Compound  Symmetry  Method  Result
Cu2CdI4  I-42m  r²SCAN+rVV10  net magnetization 0.00 μ_B/atom
RbBiB2O6  #40  r2SCAN meta-GGA  ρ 4.79 g cm⁻³; E_hull (compound itself excluded from the hull) 69 meV/atom; E_coh 5.17 eV/atom